First-principles data

MgSrSi (Pnma), magnesium-site vanadium, at the defect's most favorable μ limit; r2SCAN with HSE06 band edges; formation energy with Fermi level in mid gap 1.33 eV
MgZnHfO4 (Imma); r²SCAN; r2SCAN gap without the coupling 3.91 eV
NpPaK₂Te₄ (P2/m); HSE06; computed band gap 0.00 eV
PbSe₂O₆ (P2₁/c); r²SCAN; hole mass (at 6° from the normal to the bc plane) 2.3 m_e; hole mass (along b) 2.4 m_e; hole mass (at 6° from c) 4.5 m_e
CuMg₄O₅ (I4/mmm), (110) facet, 6.3 Å thick film; r²SCAN; density of states within about 0.2 eV of the Fermi level 0.109 states/eV per atom; spin polarisation near the Fermi level -99.97 %; largest spin moment on one atom 0.761 μB
ZnMgS₂ (Pmn2₁), at T = 600 K; r²SCAN; lattice thermal conductivity (a) 7.6 W/(m K); lattice thermal conductivity (b) 5.5 W/(m K); lattice thermal conductivity (c) 6.8 W/(m K)
Y₁₃La₃O₂₄ (C2); r²SCAN; largest Pockels coefficient 0.51 pm/V; largest n3r 3.84 pm/V; largest n3r over the permittivity along the field 0.28 pm/V
Al₂BAs₂Sb (Imm2), fixed Ga₂BAs₂Sb cell; r²SCAN; mean distance to the nearest neighbour 2.247 Å; mean distance from the Al site to its 4 nearest neighbours 2.495 Å